Compound; Symmetry; Theory; Result
rhombohedral Sr-Mg-In-Zn compound SrMgInZn; R3m; HSE06; "unit cell volume (hexagonal axes, 12 atoms) 338.7 Å³; volume per atom 28.22 Å³"
hexagonal W-Al compound WAl5; P6322; CHGNet 0.3.0 (machine-learned potential); "unit cell volume 187.2 Å³; number of formula units Z 2"
monoclinic Hf-Ir compound Hf5Ir; C2/m; HSE06; "unit cell volume 251.0 Å³; number of atoms in the cell 12"
Zr3TaNb8; R3m; PBEsol; "volume of the unit cell (hexagonal axes, 36 atoms) 689.6 Å³; volume per atom 19.16 Å³"
trigonal TaMoSi2C4; P3m1; LDA; "cell volume 93.82 Å³; number of atoms in the cell 8"
orthorhombic Ti3V2WRh3Ga3; Imm2; PBEsol; volume of the conventional unit cell (24 atoms) 343.1 Å³
Heusler Ni2MnSn; Fm-3m; PBE+D3; "unit cell volume 215.0 Å³; number of atoms in the cell 16"
cubic RbC10 (rubidium carbide); Im-3; r2SCAN; "volume of the unit cell (Z = 12) 1554 Å³; volume per atom 11.77 Å³"
monoclinic KSbO2; C2/c; HSE06; "volume of the unit cell (16 atoms) 312.8 Å³; volume per atom 19.55 Å³"
triclinic C9H10BF4NO2; P-1; r2SCAN+rVV10; "cell volume 501.1 Å³; number of atoms in the cell 54"
cubic Ti3NiAl2N (titanium nickel aluminum nitride); Fd-3m; r2SCAN; "conventional cell volume 1450 Å³; number of atoms in the cell 112"
tetragonal Pd-Rh compound PdRh2; I4/mmm; TM; "cell volume 84.42 Å³; number of atoms in the cell 6; volume per atom 14.07 Å³"
hexagonal La-Ni-Ga compound LaNi4Ga6; P-6m2; PBEsol; "volume of the unit cell (Z = 1) 162.6 Å³; volume per atom 14.78 Å³"
cubic magnesium hexaboride; Pm-3m; PET-OMat-S (machine-learned potential); "unit cell volume (Z = 1) 69.36 Å³; volume per atom 9.909 Å³"
tetragonal Pd-Pt-In compound Pd9PtIn2; P4/mmm; r2SCAN; "cell volume 187.3 Å³; number of atoms in the cell 12"
orthorhombic Pb2CdS2Se; Imm2; PBEsol; unit-cell volume (Z = 2) 295.7 Å³